DFT results

At the r2SCAN+rVV10 level, C12H28Cd3N30O2 in C2, #5 shows an energy separation ΔE to the next valence band of 0.00 eV.